Crystal & Symmetry & Functional & Result \\
\hline
Rh$_7$Sb$_6$Y$_4$ & No. 229 & r2SCAN & cell volume (34 atoms) 669.1 Å³ \\
LuMnSi & No. 129 & r2SCAN & cell volume 107.9 Å³; number of formula units Z 2 \\
BiScSe$_3$ & No. 160 & r2SCAN & cell volume (hexagonal axes, 15 atoms) 410.7 Å³; volume per atom 27.38 Å³ \\
TlLaO3 & Pnma & HSE06 & cell volume 300.6 Å³; number of formula units Z 4 \\
As$_4$CoNi & No. 10 & r2SCAN & cell volume 95.04 Å³; number of formula units Z 1 \\
YCdTe & P4/nmm & r2SCAN & cell volume (Z = 2) 166.5 Å³ \\
H$_6$K$_2$Sn & No. 225 & LDA & cell volume 490.3 Å³; number of atoms in the cell 36 \\
Mg2Ga2Se4S & P-3m1 & rev-vdW-DF2 & cell volume (9 atoms) 206.5 Å³ \\
AlCuNi$_2$ & No. 69 & r2SCAN & cell volume (Z = 4) 180.0 Å³; volume per atom 11.25 Å³ \\
NaSbSe$_2$ & No. 14 & r2SCAN & cell volume 451.5 Å³; number of atoms in the cell 16 \\
IrNaS$_2$ & No. 164 & HISS & cell volume (4 atoms) 71.13 Å³ \\
PuRbS$_4$Si & No. 2 & r2SCAN+rVV10 & cell volume (Z = 2) 360.2 Å³ \\
AlGaB4 & Fmm2 & r2SCAN & cell volume (96 atoms) 859.3 Å³; volume per atom 8.951 Å³ \\
PdSe & No. 84 & PBE & cell volume (16 atoms) 327.8 Å³ \\
C$_4$La$_4$OS$_3$ & No. 8 & r2SCAN & cell volume 523.2 Å³; number of formula units Z 2 \\
CaCo$_3$Si$_6$Sr$_2$ & No. 12 & r2SCAN & cell volume 433.7 Å³; number of atoms in the cell 24; volume per atom 18.07 Å³ \\
Ca$_2$CdO$_3$ & No. 71 & MACE-MPA-0 (machine-learned potential) & cell volume 166.5 Å³; number of atoms in the cell 12 \\
BiSb & No. 225 & r2SCAN & cell volume (8 atoms) 256.6 Å³ \\
filled skutterudite Fe$_4$LaSb$_{12}$ & - & r2SCAN+D3 & cell volume (Z = 2) 755.5 Å³ \\
GaIr$_2$Nb$_2$Sb & No. 122 & PBE0 & cell volume 449.6 Å³; number of atoms in the cell 24 \\
Hg$_6$Mo & No. 225 & PET-OMat-S (machine-learned potential) & cell volume (28 atoms) 643.3 Å³ \\
Ba$_4$CdO$_4$S$_4$Zn$_3$ & No. 8 & PBEsol & cell volume 690.1 Å³; number of formula units Z 2; volume per atom 21.57 Å³ \\
GeOSc$_3$ & No. 221 & PBE & cell volume 82.00 Å³; number of atoms in the cell 5; volume per atom 16.40 Å³ \\
TlW2O6 & Cmmm & r2SCAN & cell volume (Z = 2) 263.2 Å³ \\
Sc$_4$Se$_4$Te & No. 87 & r2SCAN & cell volume (Z = 2) 420.1 Å³ \\
hR24-B$_3$W & - & HSE06 & cell volume (hexagonal axes) 217.6 Å³; number of atoms in the cell 24 \\
O$_6$RuVY & No. 33 & r2SCAN & cell volume (36 atoms) 402.8 Å³ \\
NiHfS2 & Pnma & r2SCAN & cell volume (Z = 4) 268.6 Å³; volume per atom 16.79 Å³ \\
Mo$_3$Ta & No. 225 & SCAN & cell volume 255.0 Å³; number of atoms in the cell 16 \\
Co$_2$Cr$_3$Mn$_3$O$_{16}$ & No. 8 & r2SCAN+U & cell volume 478.1 Å³; number of formula units Z 2 \\
O$_8$SnTi$_3$ & No. 81 & BLYP & cell volume 309.2 Å³; number of atoms in the cell 12; volume per atom 25.77 Å³ \\
ordered TiReS$_{0.5}$Se$_{3.5}$ & No. 156 & r2SCAN+D3(BJ) & cell volume (12 atoms) 251.8 Å³ \\